DFT results

the Bethe-Salpeter equation (on r²SCAN's bands) gives RbInSiO$_{4}$ [Pna2$_{1}$, orthorhombic] (gap: G0W0) a BSE binding energy of the lowest singlet exciton of 0.883 eV, an energy of the first bright exciton relative to the lowest singlet exciton of 545 meV, a splitting between the lowest singlet and the first non-dark singlet of 24 meV, a total oscillator strength density of the lowest-lying bright exciton of 0.26 per nm³, a polarization-maximized oscillator strength of the lowest bright excitonic transition of 0.8 per nm³ and an exciton singlet–triplet splitting of 191.5 meV.